DFT results

antiferrodistortive strontium titanate, (Al_Ti + V_Sr) complex by HSE06 hybrid DFT (remark: sensitive to the host's soft mode; the perfect host can distort, which the reference lacks; the host may rearrange around Al_Ti–v_Sr(0)) → (0/3-) charge transition level above the VBM 0.75 eV
hexagonal lanthanum oxide (space group P-3m1), (N_O + Sr_La) complex by HSE06 hybrid DFT (remark: the host may rearrange around N_O–Sr_La(+2)) → (3+/2+) charge transition level above the VBM 1.83 eV, (3+/2+) charge transition level below the CBM 3.48 eV
Ba3Lu4O9 (space group R32), Lu_Ba center by HSE06 hybrid DFT (remark: The perfect crystal gains by a distortion that a defect or a carrier set off in another calculation, so it is probably unstable at 0 K, and these numbers are for the undistorted form; From another starting structure this defect rearranged the whole cell, so a lower form exists, its energies are upper limits, and its levels may be wrong) → (+/0) charge transition level above the VBM 4.11 eV, (+/0) charge transition level below the CBM 0.59 eV
tricalcium tungstate (space group R-3), F_O center, Wyckoff site 18f, x = 0.03, y = 0.19, z = 0.4 by HSE06 hybrid DFT (remark: further charges may be stable) → (+/0) charge transition level above the VBM 4.09 eV, (+/0) charge transition level below the CBM 0.78 eV
1T-tin diselenide, Sb_Sn center by r2SCAN+rVV10 with HSE06 band edges → (+/0) charge transition level above the VBM 0.76 eV, (+/0) charge transition level below the CBM 0.54 eV, (0/-) charge transition level above the VBM 1.04 eV, (0/-) charge transition level below the CBM 0.26 eV
silicon-I, H_i center by r2SCAN meta-GGA → (+/-) charge transition level above the VBM 0.56 eV
alpha-zinc sulfate, C_O center, 8d site (0.12, 0.07, 0.33) by HSE06 hybrid DFT (remark: By its imaginary polar vibration the perfect crystal would distort at 0 K, and these numbers are for the undistorted form) → (2+/+) charge transition level above the VBM 2.92 eV, (2+/+) charge transition level below the CBM 3.31 eV, (+/0) charge transition level above the VBM 3.12 eV, (+/0) charge transition level below the CBM 3.11 eV, (0/2-) charge transition level above the VBM 3.86 eV, (0/2-) charge transition level below the CBM 2.37 eV
wurtzite beryllium telluride, N_Te center by r2SCAN with HSE06 band edges → (0/-) charge transition level above the VBM 0.12 eV, (0/-) charge transition level below the CBM 2.80 eV
Sr2BiV3O11 (space group P-1), O vacancy, site 2i at 0.47 0.66 0.41 by DD-RSH-CAM (remark: further charges may be stable) → (2+/+) charge transition level above the VBM 2.27 eV, (2+/+) charge transition level below the CBM 3.13 eV
AgCd2InS4 (space group I-42m), V_In center by HSE06 hybrid DFT (remark: further charges may be stable) → (3+/+) charge transition level above the VBM 0.36 eV, (3+/+) charge transition level below the CBM 1.40 eV, (+/-) charge transition level above the VBM 0.89 eV, (+/-) charge transition level below the CBM 0.87 eV, (-/3-) charge transition level above the VBM 1.73 eV, (-/3-) charge transition level below the CBM 0.03 eV
CsTmZnTe3 (space group Cmcm), N_Te center, Wyckoff site 8f, x = 0, y = 0.38, z = 0.55 by r2SCAN+rVV10 with HSE06 band edges (remark: further charges may be stable; 4f levels left out) → (+/-) charge transition level above the VBM 0.11 eV, (+/-) charge transition level below the CBM 1.98 eV
m-zirconia, N_O center by r2SCAN meta-GGA → (5+/4+) charge transition level above the VBM 0.12 eV, (4+/2+) charge transition level above the VBM 0.67 eV, (2+/-) charge transition level above the VBM 1.06 eV
amorphous Al2O3, Os on Al's site, mean over sites by HSE06 hybrid DFT (remark: this method failed its lab check; a learned potential made the glass) → (0/-) charge transition level above the VBM 3.86 eV, (0/-) charge transition level below the CBM 1.61 eV
Ag2ZnIn2S5 (space group Cm), V_Ag center, Wyckoff position 2a (0.21, 0, 0.21) by DD-RSH-CAM (remark: further charges may be stable) → (+/-) charge transition level above the VBM 0.14 eV, (+/-) charge transition level below the CBM 1.56 eV
m-hafnium oxide, (Sn_Hf + Zr_Hf) complex by r2SCAN meta-GGA → (0/2-) charge transition level above the VBM 3.79 eV
Sr2Al6O11 (space group Pnnm), V_O center, 8h site at (0.15, 0.95, 0.16) by DD-RSH-CAM (remark: further charges may be stable) → (2+/+) charge transition level above the VBM 4.89 eV, (2+/+) charge transition level below the CBM 3.25 eV, (+/0) charge transition level above the VBM 5.26 eV, (+/0) charge transition level below the CBM 2.88 eV
MgBeSe2 (space group I-42d), interstitial H by DD-RSH-CAM → (+/-) charge transition level above the VBM 2.19 eV, (+/-) charge transition level below the CBM 2.09 eV
In3AlSb4 (space group P-43m), Sn on In's site by HSE06 hybrid DFT → (+/0) charge transition level above the VBM 0.84 eV, (+/0) charge transition level below the CBM 0.00 eV
double perovskite Ba2CaMoO6, V_O center by DD-RSH-CAM (remark: further charges may be stable; The perfect crystal gains by a distortion that a defect or a carrier set off in another calculation, so it is probably unstable at 0 K, and these numbers are for the undistorted form) → (2+/+) charge transition level above the VBM 3.60 eV, (2+/+) charge transition level below the CBM 0.96 eV
YCuSe2 (space group P2/m), N_Se center, 2n site at (0.26, 0.5, 0.17) by HSE06 hybrid DFT → (0/-) charge transition level above the VBM 0.03 eV, (0/-) charge transition level below the CBM 1.58 eV
Al28.57Mg14.29O57.14 glass, Zr_Al center, averaged over sites by r2SCAN meta-GGA (remark: the same calculation in HSE06 failed its lab check; a learned potential made the glass) → (+/0) charge transition level above the VBM 4.23 eV, (0/-) charge transition level above the VBM 3.63 eV, (+/-) charge transition level above the VBM 3.93 eV
BaMgBiF (space group P4/nmm), Nd_Ba center by HSE06 hybrid DFT (remark: 4f levels left out) → (+/0) charge transition level above the VBM 1.48 eV, (+/0) charge transition level below the CBM 0.02 eV
magnesium cyanamide (space group P63/mmc), S_N center by r2SCAN with HSE06 band edges → (2-/3-) charge transition level above the VBM 4.92 eV, (2-/3-) charge transition level below the CBM 0.05 eV
ordered In0.5Al0.5N (space group I-42d), C_N center by HSE06 hybrid DFT (remark: further charges may be stable) → (3+/0) charge transition level above the VBM 0.55 eV, (3+/0) charge transition level below the CBM 1.98 eV, (0/-) charge transition level above the VBM 1.32 eV, (0/-) charge transition level below the CBM 1.22 eV